diamond-structure Pb was studied in PET-MAD-S 1.6 (machine-learned potential), where its volume of the conventional unit cell equals 331.6 Å³ and its number of atoms in the cell equals 8.